Calculated properties

## InGeS3 [P-31m], neutral germanium monovacancy, germanium-rich environment
r2SCAN+rVV10 results
change in total magnetization: 0.0 μ_B